DFT results

crystal	space group	case	theory	remark	result
monoclinic Sr2Mg2P3	C2/m	-	r2SCAN with spin–orbit coupling	The undoped crystal's own electrons and holes change the coefficient by 10 μV/K or more up to 10¹⁹ per cm³ at 900 K, and the second set's often at heavier doping and lower temperature too. Those values hang on the gap, and on giving electrons and holes the same relaxation time. r2SCAN usually makes a gap too narrow. HSE06 gives these bands a gap of 1.10 eV	intrinsic Seebeck coefficient along the direction of highest electrical conductivity at 600 K 61 uV/K; intrinsic Seebeck coefficient along the direction of highest electrical conductivity at 900 K 53 uV/K; S (undoped, second-best conducting axis, 600 K) -349 uV/K; S (undoped, second-best conducting axis, 900 K) -265 uV/K; intrinsic Seebeck coefficient along the least conductive principal axis at 600 K -83 uV/K; intrinsic Seebeck coefficient along the least conductive principal axis at 900 K -156 uV/K
monoclinic Fe3Ru2Pt4Ni3	P2/m	-	PET-OMat-S (machine-learned potential)	not the ground state	bulk modulus B 87 GPa
tetragonal La2Pd4Ge3As	P4mm	-	DFT (r2SCAN)	-	bulk modulus B 113 GPa
orthorhombic ZnGaON	Pca21	T/K = 300	DFT (r2SCAN)	-	lattice component of thermal conductivity (κ_l) 42 W/mK; lattice thermal conductivity κ_l in the absence of isotopic disorder 44 W/mK; lattice thermal conductivity at a grain size of 100 nm 15 W/mK; thermal diffusivity α (lattice only) 16 mm²/s; heat capacity at constant volume (C_v) 2.69 MJ/(m³ K); anharmonic phonon linewidth as a percentage of phonon frequency (weighted by heat capacity) 0.77
orthorhombic Tc3Co(0 1 0) surface	Pmmn	-	RPBE	-	nitrogen adsorption energy calculated with the RPBE functional -1.13 eV
FeIrSi2	P4/mmm	-	DFT-PBEsol	-	formation energy per atom -0.5 eV/atom
Sr2BiRuO6	P21/c	-	DFT (r2SCAN)	-	unsigned on-site spin magnetic moment (Ru, w/ SOC) 1.60 μB
rhombohedral Pu2Br4F	R-3m	-	r2SCAN+U	-	plasma energy 0.33 eV; √⟨v_F²⟩ 0.25 ×10⁵ m/s; bulk resistivity × electron mean free path 130 ×10⁻¹⁶ Ω m²; lowest Drude plasma frequency 0.30 eV; maximum plasma frequency 0.35 eV; ρ_0λ along the best axis 125 ×10⁻¹⁶ Ω m²
trigonal Zr2Ni3Si4	P-3m1	-	SCAN	doubtful: it includes the strain energy of another functional's geometry	formation energy per atom -0.4 eV/atom
La2Zr2O7 (110) [Fd-3m]/MgTe (11-20) [P63mc] heterointerface	-	-	r2SCAN+rVV10 with HSE06 band edges	-	valence band offset (La2Zr2O7 relative to MgTe) -1.86 eV; conduction band offset (La2Zr2O7 relative to MgTe) 0.578 eV
monoclinic InTeS	P21/c	-	HSE06 with spin–orbit coupling	-	intrinsic conductivity per unit relaxation time (σ/τ) at T = 300 K 0.00060 ×10¹⁸ per Ω m s; intrinsic conductivity per unit relaxation time (σ/τ) at T = 600 K 0.14 ×10¹⁸ per Ω m s; intrinsic conductivity per unit relaxation time (σ/τ) at T = 900 K 1.1 ×10¹⁸ per Ω m s
tetragonal Ir2AuB2	I4/mmm	-	DFT (r2SCAN)	-	occupation n_5d per Ir atom 7.8; occupied Ir 5d band centre relative to E_F -3.64 eV; occupation n_5d per Au atom 9.7; occupied Au 5d band centre relative to E_F -4.35 eV; occupation n_2p per B atom 2.3; occupied B 2p band centre relative to E_F -5.90 eV
monoclinic Ba3Bi2(PO4)4	C2/c	-	DFT (r2SCAN)	-	elastic constant C46 -3.3 GPa
trigonal WNb3C2N2	P3m1	-	BEEF-vdW	-	lowest Γ-point phonon frequency excluding acoustic modes (imaginary reported as negative) 109.5 cm-1
ScCoRuSi	F-43m	-	DFT (r2SCAN)	-	reflectance at 450 nm 44 %; reflectance at 550 nm 40 %; reflectance at 633 nm 53 %; reflectance at 650 nm 54 %
Co3Si7	Im-3m	-	DFT (r2SCAN)	-	attenuation length at a wavelength of 30.4 nm from time-dependent DFT 46.5 nm; attenuation length at a wavelength of 58.4 nm from time-dependent DFT 16.9 nm; TDDFT reflectance at 30.4 nm 0.44 %; TDDFT reflectance at 58.4 nm 25.6 %
hexagonal Ti2SbTe	P-6m2	-	r2SCAN+rVV10	the magnetic order is undecided	largest atomic magnetic moment 0.95 μB; μ_0M 0.00 T; absolute spin polarisation at the Fermi level 0.00 %; E(lowest non-FM order) − E(FM) -2 meV per magnetic atom
tetragonal Y2ZrIn	P4/mmm	-	DFT (r2SCAN)	-	principal component of the electric field gradient at the yttrium site -2.38 ×10²¹ V/m²; η of the EFG at Y 0.02; principal component of the electric field gradient at the zirconium site -4.75 ×10²¹ V/m²; η of the EFG at Zr 0.00; Zr quadrupolar coupling constant C_Q (absolute value) 20.2 MHz; highest nuclear quadrupole resonance frequency of zirconium 6.06 MHz
hexagonal RbBaAs	P63/mmc	using the KBaAs cell parameters	sX-LDA	-	computed direct gap E_g,dir 1.000 eV
CsK4H5	C2/m	-1.5% biaxial strain in the (001) plane	mBJ	-	computed direct gap E_g,dir 5.338 eV
BaZnO2	P3121	-	hybrid DFT (HSE06)	-	formation energy per atom -2.1 eV/atom
monoclinic Hg2Zn2STe3	Pm	-	optB86b-vdW	-	computed bandgap 0.0 eV
tetragonal AgCuIn2Se4	I-42m	-	r2SCAN+rVV10	-	mean Bader atomic volume of silver 23.4 Å³; mean Bader atomic volume of copper 15.4 Å³; mean Bader atomic volume of indium 21.3 Å³; mean Bader atomic volume of selenium 31.2 Å³
HgCrO4	Cmcm	at 300 K	DFT (r2SCAN)	-	ω at 50% κ_ph accumulation (100 nm grains) 51 cm-1; ω at 90% κ_ph accumulation (100 nm grains) 350 cm-1